Simulation summary

| crystal | space group | functional | orientationally averaged static dielectric constant ε(0) | average polar phonon energy [meV] | average phonon energy [meV] |
|---|---|---|---|---|---|
| cubic cadmium zinc sulfide Cd3ZnS4 | P-43m, cubic | r2SCAN | 9.1 | 37 | 22 |